Within r²SCAN+rVV10, MoRbS$_2$ in P-1, no. 2 is found to have a formation energy of -1.01 eV per atom.
NaN$_3$ (sodium azide) in I4/mcm, no. 140 was studied in r²SCAN+rVV10, where its formation energy equals -0.16 eV per atom. As measured, NaN3 (R-3m) has a formation enthalpy of 5.1 kcal/mol, or 0.0553 eV/atom.